Simulation summary

According to r2SCAN+U, Fr2FeF6 (I4/mmm) has a Fe 3d electron count per atom (filled states) of 5.4, a band center ε_3d − E_VBM of occupied Fe states of -5.87 eV, a F 2p electron count per atom (filled states) of 5.6 and a band center ε_2p − E_VBM of occupied F states of -2.57 eV.
At the r2SCAN+U shifted to the HSE06 gap level, K2CoO3 (Cmcm) shows a refractive index extrapolated to infinite wavelength of 2.03, a high-frequency dielectric constant of 4.11, a n(589 nm) of 2.22, a birefringence in the long-wavelength limit of 0.253, a 589 nm birefringence of 0.395 and an energy at which direct absorption first reaches 1 per micrometre of 2.60 eV.
At the r2SCAN meta-GGA level, Nb2Au2Al (Cmmm) shows a real part of the dielectric constant at a wavelength of 633 nm of 4.7 and an imaginary part of the dielectric function at 633 nm of 21.
According to r2SCAN with HSE06 band edges, V(Al) in Ca11Al14O32 (C2) (Wyckoff site 2a, x = 0, y = 0.74, z = 0) (remark: further charges may be stable) has a luminescence band width at 300 K for capture of an electron by the defect with charge 0 of 0.65 eV.
According to DFT (PBEsol), Ga2Al2BP5 (R3m) has a calculated smallest direct gap of 0.813 eV.
At the r2SCAN+U level, Ca4Ti4O11 (P1) (remark: may be too low, without LO-TO splitting) shows a phonon cut-off frequency ν_max of 794 cm-1.
At the PBE0 level, Nb on Hf's site next to a vacancy of Hf in monoclinic HfO2 (P21/c) (remark: Nb_Hf–v_Hf(-4) may not be converged; Nb_Hf–v_Hf(-5) may not be converged; Nb_Hf–v_Hf can rearrange into a lower defect; at or just beyond a band edge in HSE06) shows a transition level (−4/−5) above Ev of 6.03 eV and a transition level (−4/−5) below Ec of 0.42 eV.
At the DFT (PBEsol) level, RbK4CuO2S (P4/mmm) (remark: doubtful) shows a hole effective mass (harmonic mean over directions) of 3.219 m₀.
At the r2SCAN meta-GGA level, Ba6Mg5Ag (Cmmm) shows an electronic DOS at the Fermi energy of 0.81 per eV per atom.
According to r2SCAN meta-GGA, Ti5IrZn2 (I4/mmm) (remark: metallic, and in good metals electrons carry most of the heat) has a Pugh ratio (K/G) of 2.40, a longitudinal elastic wave velocity (vl) of 5.45 km/s, a sound velocity vT (shear mode) of 2.82 km/s, an average sound speed v_avg of 3.16 km/s, a Debye characteristic temperature of 377 K and a κ_min of 0.99 W/(m·K).
According to r2SCAN meta-GGA, Y2Pt3AgSn4 (P-4m2) has a shear modulus μ of 19.4 GPa, a Young's modulus (Y) of 55.0 GPa, a Poisson's coefficient ν of 0.42, a ρ of 10.2 g cm⁻³, a bulk modulus −V(∂P/∂V) of 108 GPa and a universal anisotropy index A^U of 0.54.
At the r2SCAN with HSE06 band edges level, N on O's site in ilmenite-type MgGeO3 (R-3) (in the growth that favours it most) (remark: further charges may be stable) shows a formation energy for EF in the middle of the band gap of 3.28 eV.
According to r2SCAN meta-GGA, the (2-1-11) surface plane of FeNiPt (P3112) has a surface energy of 1.93 J/m2.
At the r2SCAN meta-GGA level, Ca2Ir3Ga (R-3m) shows an electronic DOS at the Fermi energy of 0.65 per eV per atom.
According to r2SCAN+rVV10, K2Ce2PuS6 (C2/m) has a Js of 0.22 T and a DOS spin polarization at EF of 100 %.
According to SCAN, V6CrGe (Pm-3) has a near-Fermi-level density of states (DOS, window half-width ≈ 0.2 eV) of 0.758 states/eV per atom.